DFT results

compound  symmetry  functional  result
AuNaKSb  #59  r²SCAN+rVV10  unit cell volume (16 atoms) 462.6 Å³
TaLaSr₂O₆  #148  MACE-MPA-0 (machine-learned potential)  volume of the unit cell (hexagonal axes) 468.4 Å³; number of atoms in the cell 30; volume per atom 15.61 Å³